DFT results

According to r2SCAN, lillianite Bi2Pb3S6 has a conventional cell volume (Z = 4) of 1156 Å³ and a volume per atom of 26.28 Å³. According to r2SCAN, the niobium gallium antimonide Nb6GaSb (No. 200) has a conventional cell volume of 142.9 Å³ and a number of formula units Z of 1. According to r²SCAN+U, the lutetium nickel oxide Lu2NiO5 (No. 15) has a conventional cell volume of 351.7 Å³, a number of atoms in the cell of 32 and a volume per atom of 10.99 Å³. At the PBEsol level, manganese tungstate (No. 109) shows a conventional cell volume of 264.7 Å³ and a number of atoms in the cell of 24.